At the r2SCAN level, epsilon-AuSn2 shows a conventional cell volume (24 atoms) of 591.6 Å³.
At the r2SCAN level, Na3Pu4O12 (P-1, No. 2) shows a cell volume V (19 atoms) of 280.6 Å³ and a volume per atom of 14.77 Å³.
According to PBE, Ta9Os5Rh2 (I4/mmm, No. 139) has a conventional cell volume of 524.8 Å³ and a number of formula units Z of 2.
According to MACE-MPA-0 (machine-learned potential), Mo2C (P-3m1) has a cell volume (Z = 1) of 37.09 Å³.
According to PBE, GeSi7 (Cmm2, No. 35) has a cell volume V of 353.3 Å³ and a number of formula units Z of 2.
According to PET-OMAD-S (machine-learned potential), SrPdAs (P63/mmc) has a volume of the unit cell (6 atoms) of 138.8 Å³.
According to HISS, Ti5NbC3N3 (P3m1, No. 156) has a unit cell volume of 116.8 Å³ and a number of formula units Z of 1.
At the SevenNet-l3i5 (machine-learned potential) level, BaPtGa3 (I4mm, No. 107) shows a cell volume V of 227.5 Å³ and a number of atoms in the cell of 10.
According to r2SCAN, Ca3TiO5 (C2/m, No. 12) has a conventional cell volume of 494.3 Å³ and a number of formula units Z of 4.
According to PBE, AgGaTe2 (I-42d, No. 122) has a unit cell volume of 506.1 Å³, a number of formula units Z of 4 and a volume per atom of 31.63 Å³.
At the r2SCAN level, HfTa2W2C5 (P63/mmc) shows a unit-cell volume of 221.4 Å³ and a number of atoms in the cell of 20.
At the EAM (force field) level, AgCu2Al3 (Fmm2, No. 42) shows a cell volume (Z = 4) of 378.4 Å³.